At the r2SCAN level, Co3 Sc2 (space group #71) shows a largest spin moment within a sphere of 1.76 μB. According to r2SCAN shifted to the HSE06 gap, Na3MoN3 (space group Cc) has a refractive index at long wavelengths of 2.25, an electronic permittivity of 5.06, a refractive index at 589 nm of 2.42, a birefringence at long wavelengths of 0.024, a birefringence at 589 nm of 0.072 and an onset of direct absorption at 1 per μm of 2.73 eV. At the r2SCAN+rVV10 level, C4H7AsO2S2 (space group #43) shows a mean Bader charge (C) of 0.21 e, a mean Bader charge (H) of 0.14 e, a mean Bader charge (As) of 1.18 e, a mean Bader charge (O) of -1.16 e and a mean Bader charge (S) of -0.34 e. At the PBEsol level, Ge1 S4 Sc6 Sn1 (space group #12) (under uniaxial strain of -2% in the [010] direction) shows a volume of 18.6 Å³/atom. At the r2SCAN+U+rVV10 level, Cl8 H2 Mo1 Rb1 (space group #2) shows a site moments (Mo) of 0.78 μB. According to r2SCAN+U+rVV10, Br8 Fe2 Os1 (space group #12) has a net magnetic moment of 0.55 μB/atom. At the r2SCAN+rVV10 shifted to the HSE06 gap level, Ba1 Na2 S4 Si1 (space group #121) shows a refractive index at long wavelengths of 2.03, an electronic permittivity of 4.12, a refractive index at 589 nm of 2.09, a birefringence at long wavelengths of 0.023, a birefringence at 589 nm of 0.026 and a Abbe number of 23. According to r2SCAN, Ba3 Ca2 Sr7 (space group #10) has a magnetisation of 0.001 T and a spin polarisation at Fermi level of -6 %. At the r2SCAN level, Al4 Ca2 Cu1 Ge2 (space group #139) shows a field gradient Vzz (Ca) of 0.81 ×10²¹ V/m², a field gradient's asymmetry (Ca) of 0.00, a quadrupole coupling size (Ca) of 0.801 MHz, a highest NQR line (Ca) of 0.172 MHz, a field gradient Vzz (Cu) of 1.38 ×10²¹ V/m² and a field gradient's asymmetry (Cu) of 0.00. At the HSE06 level, Ag (space group Fm-3m) shows a density of states within about 0.2 eV of the Fermi level of 0.232 states/eV per atom and a mean Fermi velocity of 16.24 10⁵ m/s. At the HSE06 level, Bi1 Se2 V1 (space group #5) shows a computed band gap of 0.00 eV. At the r2SCAN level, HfCoRhAl (space group F-43m) shows a permittivity at 633 nm (ε1) of 11 and a permittivity at 633 nm (ε2) of 15. At the r2SCAN level, YRhO3 (space group Cmcm) shows a hole mass (along c) of 1.4 m_e, a hole mass (along a) of 3.0 m_e and a hole mass (along b) of 11 m_e. According to r2SCAN, Ag2 In1 Rh1 Sc4 (space group #166) has a field gradient Vzz (Rh) of 5.65 ×10²¹ V/m², a field gradient's asymmetry (Rh) of 0.00, a field gradient Vzz (Ag) of -0.31 ×10²¹ V/m², a field gradient's asymmetry (Ag) of 0.00, a field gradient Vzz (In) of -4.74 ×10²¹ V/m² and a field gradient's asymmetry (In) of 0.00. According to r2SCAN, Hf2 Mg3 Sb8 Sr1 Zr2 (space group #12) has a formation energy of -0.58 eV/atom. At the r2SCAN+rVV10 level, Al2SnTe (space group I-42d) (at 300 K) shows a frequency below which heat is carried in 100 nm grains (50%) of 62 cm-1 and a frequency below which heat is carried in 100 nm grains (90%) of 97 cm-1. At the r2SCAN level, Zn1 Zr7 (space group #225) shows a reflectance (450 nm) of 52 %, a reflectance (550 nm) of 51 %, a reflectance (633 nm) of 65 % and a reflectance (650 nm) of 68 %. According to r2SCAN shifted to the HSE06 gap, P2 S6 Sr2 (space group #14) has a refractive index at long wavelengths of 2.19, an electronic permittivity of 4.81, a refractive index at 589 nm of 2.27, a birefringence at long wavelengths of 0.070, a birefringence at 589 nm of 0.076 and a Abbe number of 21. According to HSE06, C14H8ClCuN5O4 (space group #9) has a computed band gap of 3.48 eV. According to r2SCAN, K3EuSi3O8(OH)2 (space group Pnma) has a gap slope with pressure of 11.7 meV/GPa, a computed gap slope with log volume of -0.56 eV, a computed least direct gap slope with log volume of -0.37 eV, a log moment slope with log volume of 0.05 and a hydrostatic bulk modulus of 47.8 GPa. According to r2SCAN, the NbPd3/GaAs(110) contact has an interface energy of 0.63 J/m². At the r2SCAN+U shifted to the HSE06 gap level, Cr2 Nb1 O24 P6 V3 (space group #1) shows a refractive index at long wavelengths of 1.81, an electronic permittivity of 3.27, a refractive index at 589 nm of 1.88, a birefringence at long wavelengths of 0.080, a birefringence at 589 nm of 0.101 and an onset of direct absorption at 1 per μm of 2.21 eV. At the r2SCAN+D3(BJ) level, IrIn2O6 (space group P42/mnm) (remark: doubtful: it includes the strain energy of another functional's geometry) shows a formation energy of -1.30 eV/atom. According to r2SCAN, Ge3 K4 Pb1 (space group #218) has a computed band gap of 1.21 eV.